DFT results

Formula; Symmetry; Method; Remark; Result
HfPt₆In; P4/mmm, No. 123; r2SCAN; -; "elastic constant (C11) 315 GPa; elastic constant (C12) 188 GPa; elastic constant (C13) 190 GPa; elastic constant (C33) 307 GPa; elastic constant (C44) 102 GPa; elastic constant (C66) 111 GPa"
SnP₂O₆F₂; P3̄, No. 147; r²SCAN+rVV10; -; "elastic constant (C11) 95.1 GPa; elastic constant (C12) -2.8 GPa; elastic constant (C13) 17.1 GPa; elastic constant (C33) 33.2 GPa; elastic constant (C44) 19.1 GPa; elastic constant (C14) -7.9 GPa"
NaAgS₂O₃·H₂O; Pc, No. 7; r2SCAN; -; "elastic constant (C44) 14.9 GPa; elastic constant (C55) 13.3 GPa; elastic constant (C66) 10.9 GPa; elastic constant (C15) -4.6 GPa; elastic constant (C25) 0.7 GPa; elastic constant (C35) 1.6 GPa"
Hf₂Ir; Fd3̄m, No. 227; r2SCAN; -; "elastic constant (C11) 246 GPa; elastic constant (C12) 127 GPa; elastic constant (C44) 48.7 GPa"
Ca₃Al₂Ge₃O₁₂ garnet; -; r2SCAN; -; "elastic constant (C11) 281 GPa; elastic constant (C12) 91.4 GPa; elastic constant (C44) 93.3 GPa"
PrC6N9; Cmcm; r2SCAN; -; "elastic constant (C44) 6.3 GPa; elastic constant (C55) 20.1 GPa; elastic constant (C66) 15.9 GPa"
Zr₂TiRu₃; P4/mmm, No. 123; r2SCAN; -; "elastic constant (C11) 381 GPa; elastic constant (C12) 106 GPa; elastic constant (C13) 116 GPa; elastic constant (C33) 381 GPa; elastic constant (C44) 71.7 GPa; elastic constant (C66) 72.6 GPa"
Ca3Pd8Au; R3m; r2SCAN; -; "elastic constant (C11) 169 GPa; elastic constant (C12) 84.7 GPa; elastic constant (C13) 73.0 GPa; elastic constant (C33) 183 GPa; elastic constant (C44) 30.5 GPa; elastic constant (C14) -3.7 GPa"
CaLa2BiO6; R3; r2SCAN; -; elastic constant (C15) 2.5 GPa
Y₅ZrP₆; C2/m, No. 12; r2SCAN; -; "elastic constant (C11) 186 GPa; elastic constant (C12) 47.0 GPa; elastic constant (C13) 61.0 GPa; elastic constant (C22) 188 GPa; elastic constant (C23) 61.6 GPa; elastic constant (C33) 173 GPa"
HfMoO₄; C2/m, No. 12; r²SCAN+U; -; "elastic constant (C44) 102 GPa; elastic constant (C55) 99.9 GPa; elastic constant (C66) 38.4 GPa; elastic constant (C15) 9.9 GPa; elastic constant (C25) 0.0 GPa; elastic constant (C35) 0.4 GPa"
MgV4O10; P-1; r²SCAN+U; -; "elastic constant (C45) 2.7 GPa; elastic constant (C46) 7.2 GPa; elastic constant (C56) 0.1 GPa"
Cu₂InBS₄; I4̄, No. 82; r2SCAN; -; elastic constant (C16) -2.4 GPa
K3Y(BO3)2; Pnnm; r2SCAN; -; "elastic constant (C44) 60.3 GPa; elastic constant (C55) 3.5 GPa; elastic constant (C66) 3.9 GPa"
InNF; C2/m, No. 12; r²SCAN+rVV10; elastically unstable; "elastic constant (C44) -2.9 GPa; elastic constant (C55) 2.5 GPa; elastic constant (C66) 1.4 GPa; elastic constant (C15) -0.7 GPa; elastic constant (C25) 0.1 GPa; elastic constant (C35) -0.2 GPa"
YMgAg₄; C2/m, No. 12; r2SCAN; -; "elastic constant (C44) 49.2 GPa; elastic constant (C55) 28.2 GPa; elastic constant (C66) 41.7 GPa; elastic constant (C15) 2.6 GPa; elastic constant (C25) -5.4 GPa; elastic constant (C35) 6.4 GPa"
CaFe₂Ni₃; P6/mmm, No. 191; r2SCAN; -; "elastic constant (C11) 206 GPa; elastic constant (C12) 63.4 GPa; elastic constant (C13) 88.5 GPa; elastic constant (C33) 290 GPa; elastic constant (C44) 71.1 GPa"
Ti₂Nb₈Mo; C2/m, No. 12; r2SCAN; -; "elastic constant (C44) 39.5 GPa; elastic constant (C55) 40.4 GPa; elastic constant (C66) 51.0 GPa; elastic constant (C15) 3.8 GPa; elastic constant (C25) 12.3 GPa; elastic constant (C35) -9.5 GPa"
Ba₂ThS₆; P4₂/nmc, No. 137; r²SCAN+rVV10; -; "elastic constant (C11) 106 GPa; elastic constant (C12) 43.6 GPa; elastic constant (C13) 24.6 GPa; elastic constant (C33) 82.8 GPa; elastic constant (C44) 1.5 GPa; elastic constant (C66) 32.9 GPa"
Sc5Co4Sn; P4/mmm; r2SCAN; -; "elastic constant (C11) 168 GPa; elastic constant (C12) 43.4 GPa; elastic constant (C13) 63.6 GPa; elastic constant (C33) 151 GPa; elastic constant (C44) 60.6 GPa; elastic constant (C66) 58.6 GPa"
C7H11Cl4N2Sb; C2/c; r²SCAN+rVV10; -; elastic constant (C46) 1.0 GPa
Mg₂Ir₂Sn; Immm, No. 71; r2SCAN; -; "elastic constant (C44) 23.2 GPa; elastic constant (C55) 49.0 GPa; elastic constant (C66) 68.8 GPa"
CaLa₂MnO₆; R3̄, No. 148; r²SCAN+U; -; elastic constant (C15) -16.0 GPa
CaAlTaO₅; C2/c, No. 15; r2SCAN; -; elastic constant (C46) 15.7 GPa
ordered MgTe₀.₈S₀.₂; I4̄m2, No. 119; r²SCAN+rVV10 and r²SCAN; -; "elastic constant (C11) 66.3 GPa; elastic constant (C12) 26.0 GPa; elastic constant (C13) 36.6 GPa; elastic constant (C33) 47.7 GPa; elastic constant (C44) 19.5 GPa; elastic constant (C66) 10.2 GPa"
La₆CoIr₂Au; R3, No. 146; r2SCAN; -; elastic constant (C15) 4.6 GPa
Sr₃Au₂Al₄; C2/m, No. 12; r2SCAN; -; elastic constant (C46) -7.4 GPa
Co₂P₂O₇; P1̄, No. 2; r²SCAN+U; -; "elastic constant (C44) 73.3 GPa; elastic constant (C55) 72.6 GPa; elastic constant (C66) 79.8 GPa; elastic constant (C14) -8.5 GPa; elastic constant (C15) 9.2 GPa; elastic constant (C16) 3.6 GPa"
Li2SrNb2O7; Cmcm; r2SCAN; -; "elastic constant (C44) 123 GPa; elastic constant (C55) 65.4 GPa; elastic constant (C66) 70.4 GPa"
CaCuZn3; Cmcm; r2SCAN; -; "elastic constant (C11) 82.1 GPa; elastic constant (C12) 66.4 GPa; elastic constant (C13) 42.8 GPa; elastic constant (C22) 88.9 GPa; elastic constant (C23) 65.5 GPa; elastic constant (C33) 88.4 GPa"
Nb₂N; Pnnm, No. 58; r2SCAN; -; "elastic constant (C11) 414 GPa; elastic constant (C12) 175 GPa; elastic constant (C13) 205 GPa; elastic constant (C22) 458 GPa; elastic constant (C23) 164 GPa; elastic constant (C33) 415 GPa"
Ba₂CaC₆O₆N₆; R3̄, No. 148; r2SCAN; -; elastic constant (C15) -1.0 GPa